Calculated properties

DFT-PBEsol gives tetragonal Cd4ZnSeTe4 (I-4m2) an average electron effective mass of 0.06 mₑ.